Crystal  Symmetry  Method  Calculated lowest direct bandgap [eV]  Volumetric mass density [g/cm^3]  Decomposition energy (negative if stable) [meV per atom]
Ca₂Be₃N₃F  No. 64  HSE06  3.76  2.81  6